Simulation summary

With DFT (r2SCAN), we obtain for LaMnSi (#129) (on the lattice of LaMnGe) (remark: doubtful: it relaxed to a cell whose proportions differ from the given one's by over 8%; without LO-TO splitting) a highest-frequency Γ mode without LO–TO splitting of 266 cm-1. Calculations on Co₂SbAsO₂ (#4) with hybrid DFT (HSE06) (remark: without LO-TO splitting) yield a highest-frequency Γ mode without LO–TO splitting of 589 cm-1. Calculations on Zn₂Cd₃S₃Te₂ (#160) with DFT-PBEsol (remark: without LO-TO splitting) yield a highest-frequency Γ mode without LO–TO splitting of 309 cm-1. With DFT-PBEsol, we obtain for HfSnO4 (Cmmm) (at 9 GPa) (remark: without LO-TO splitting) a highest-frequency Γ mode without LO–TO splitting of 811 cm-1. Calculations on LuTaN₂O (#46) with DFT-PBEsol (remark: without LO-TO splitting) yield a highest-frequency Γ mode without LO–TO splitting of 911 cm-1. With DFT (r2SCAN), we obtain for Li₂IrF₆ (#136) (remark: has imaginary modes; without LO-TO splitting) a highest-frequency Γ mode without LO–TO splitting of 622 cm-1. Calculations on Cd₃ZnSTe₃ (#160) with DFT (r2SCAN) (remark: without LO-TO splitting) yield a highest-frequency Γ mode without LO–TO splitting of 269 cm-1. Calculations on Ir₇Ag (#225) with DFT-PBEsol (remark: without LO-TO splitting) yield a highest-frequency Γ mode without LO–TO splitting of 235 cm-1. With DFT (r2SCAN), we obtain for CaSc₂SnO₆ (#146) (on the lattice of CaY2SnO6) (remark: without LO-TO splitting) a highest-frequency Γ mode without LO–TO splitting of 572 cm-1. Calculations on KPb2I5 (I4/mcm) with r2SCAN+rVV10 (remark: without LO-TO splitting) yield a highest-frequency Γ mode without LO–TO splitting of 114 cm-1. Calculations on TbSF (P4/nmm) with DFT (r2SCAN) (remark: without LO-TO splitting) yield a highest-frequency Γ mode without LO–TO splitting of 370 cm-1. Calculations on KBiZr₂O₆ (#146) with MACE-MPA-0 (machine-learned potential) (remark: without LO-TO splitting) yield a highest-frequency Γ mode without LO–TO splitting of 728 cm-1.